Simulation summary

MACE-MPA-0 (machine-learned potential) gives Mn₂CoNiSb₂ in R3m, rhombohedral a conventional cell volume (hexagonal axes) of 306.8 Å³, a number of formula units Z of 3 and a volume per atom of 17.04 Å³.